r2SCAN+rVV10 gives Cr(110) on TiC(110) (rock salt structure) a film–substrate separation of 1.41 Å.

r2SCAN+rVV10 predicts that a Mo (110) coating on rock salt-structured LiF (110) has a film–substrate separation of 2.39 Å.

r2SCAN+rVV10 gives Pt3Sn(111) on Nb2O5(100) (B-type pentoxide structure) a film–substrate separation of 2.13 Å.

r2SCAN+rVV10 gives a Rh (111) coating on Ta-terminated TaN (10−11) (tungsten carbide type) a film–substrate separation of 2.19 Å.

r2SCAN+rVV10 gives a Na (110) coating on C49-structured HfSi2 (101) a film–substrate separation of 1.92 Å.

r2SCAN+rVV10 predicts that a TiN (001) coating on rock salt-structured ScN (001) has a film–substrate separation of 2.44 Å.

r2SCAN+rVV10 gives an Ag (001) coating on cuprite-structured Cu2O (111) a film–substrate separation of 1.61 Å.

r2SCAN+rVV10 gives Bi(0001) on VC(110) (rock salt structure) a film–substrate separation of 2.32 Å.